Simulation summary

Calculations on SbO<sub>5</sub>SF in P2<sub>1</sub>/c with r2SCAN+rVV10 yield a unit cell volume of 369.6 Å³ and a number of formula units Z of 4.

Calculations on hafnium tetrafluoride in I4/mmm with optB86b-vdW yield a cell volume (Z = 2) of 133.4 Å³.

With SCAN, we obtain for OsWKO<sub>6</sub> in P312 a unit cell volume of 137.9 Å³, a number of formula units Z of 1 and a volume per atom of 15.32 Å³.

With MACE-MPA-0 (a learned potential that was trained on PBE), at its own relaxed structure and not DFT's, we obtain for triuranium silicide in I4/mcm a unit cell volume (16 atoms) of 302.9 Å³.

Calculations on NbO2 in C2 with r²SCAN yield a unit cell volume of 232.0 Å³ and a number of formula units Z of 6.

Calculations on HfMgN<sub>2</sub> in R-3m with r²SCAN yield a unit cell volume (hexagonal axes, Z = 3) of 133.4 Å³.

With GGA-PBE, we obtain for IrSi in P213 a cell volume (Z = 4) of 108.5 Å³.

Calculations on Nb2Al in I4/mmm with r2SCAN+SOC yield a unit cell volume (6 atoms) of 104.5 Å³ and a volume per atom of 17.42 Å³.

With r2SCAN+D3(BJ), we obtain for AuPS<sub>2</sub> in Cm a cell volume V (Z = 2) of 172.7 Å³.

Calculations on tr6-calcium disilicide with r²SCAN yield a unit-cell volume (hexagonal axes) of 393.5 Å³, a number of formula units Z of 6 and a volume per atom of 21.86 Å³.

With SCAN+rVV10, we obtain for Hf<sub>2</sub>Sc<sub>2</sub>O<sub>7</sub> in Fd-3m a conventional cell volume (Z = 8) of 1036 Å³.

With PBE0, we obtain for Au<sub>3</sub>RbSi in R3m a conventional cell volume (hexagonal axes, 15 atoms) of 354.5 Å³ and a volume per atom of 23.63 Å³.

Calculations on GaMnB<sub>3</sub>O<sub>7</sub> in Cmme with PBE+U yield a unit cell volume (48 atoms) of 421.9 Å³ and a volume per atom of 8.790 Å³.

With PET-OMAD-S (machine-learned potential), we obtain for In2GaAs3 in Imm2 a unit-cell volume (Z = 2) of 315.7 Å³.

With GGA-PBEsol, we obtain for IrCu3Al6 in P3m1 a unit cell volume (10 atoms) of 148.8 Å³.

Calculations on SnSi<sub>3</sub>Ge<sub>4</sub> in P-43m with MACE-MPA-0 (machine-learned potential) yield a unit cell volume of 185.6 Å³, a number of atoms in the cell of 8 and a volume per atom of 23.20 Å³.

With r2SCAN+rVV10, we obtain for Ti<sub>2</sub>CSb<sub>2</sub> in R-3m a unit cell volume (hexagonal axes, 15 atoms) of 275.9 Å³.

With MACE-MPA-0 (machine-learned potential), we obtain for Al<sub>3</sub>MnO<sub>6</sub> in R3 a cell volume V (hexagonal axes) of 274.9 Å³, a number of atoms in the cell of 30 and a volume per atom of 9.164 Å³.

With GGA-PBEsol, we obtain for Ag<sub>3</sub>Pt<sub>2</sub>Sc<sub>3</sub> in P-62m a cell volume (8 atoms) of 146.5 Å³ and a volume per atom of 18.31 Å³.

Calculations on Cu<sub>2</sub>RhSc in I4/mmm with MS2 yield a cell volume (8 atoms) of 110.6 Å³ and a volume per atom of 13.83 Å³.

Calculations on C<sub>16</sub>H<sub>12</sub>FeN<sub>6</sub>S<sub>4</sub> in P2<sub>1</sub>/c with r2SCAN+rVV10 yield a cell volume V of 941.5 Å³, a number of formula units Z of 2 and a volume per atom of 12.07 Å³.

Calculations on GaRu<sub>3</sub>Ge<sub>2</sub> in P-3m1 with r²SCAN yield a conventional cell volume of 81.12 Å³ and a number of formula units Z of 1.

With GGA-PBEsol, we obtain for In<sub>2</sub>Au<sub>3</sub>Pd<sub>2</sub>Sb<sub>3</sub> in P2/m a conventional cell volume (10 atoms) of 210.2 Å³.

Calculations on ScLiRb<sub>2</sub>Cl<sub>6</sub> in Fm-3m with r2SCAN+rVV10 yield a cell volume of 1003 Å³ and a number of formula units Z of 4.